Simulation summary

According to hybrid DFT (HSE06), the complex formed by a vacancy on the Hf sublattice and H at an interstitial site (V<sub>Hf</sub>–H<sub>i</sub>) in HfSiO<sub>4</sub> (I4<sub>1</sub>/amd) (remark: the host may rearrange around v_Hf–H_i(+1)) has a metastable (+/0) defect level above the top of the valence band of 1.57 eV and a metastable (+/0) defect level below the bottom of the conduction band of 5.67 eV.

At the PBE0 level, C on O's site next to Ta on Zr's site in monoclinic ZrO2 (P21/c) shows a metastable (2+/+) defect level above the top of the valence band of 3.11 eV.

According to hybrid DFT (HSE06), the complex formed by a Si-for-La substitution and a Zr-for-La substitution (Si<sub>La</sub>–Zr<sub>La</sub>) in hexagonal La<sub>2</sub>O<sub>3</sub> (remark: the host may rearrange around Si_La–Zr_La(0)) has a metastable (+/0) defect level above the top of the valence band of 4.11 eV, a metastable (+/0) defect level below the bottom of the conduction band of 1.19 eV, a metastable (0/-) defect level above the top of the valence band of 4.84 eV and a metastable (0/-) defect level below the bottom of the conduction band of 0.47 eV.

At the hybrid DFT (HSE06) level, the complex formed by a C-for-O substitution and a Li-for-Ga substitution (C<sub>O</sub>–Li<sub>Ga</sub>) in beta-Ga<sub>2</sub>O<sub>3</sub> (remark: C_O–Li_Ga(0) has rearranged away from the named sites; C_O–Li_Ga(-1) has rearranged away from the named sites) shows a metastable (0/-) defect level above the top of the valence band of 3.38 eV and a metastable (0/-) defect level below the bottom of the conduction band of 0.80 eV.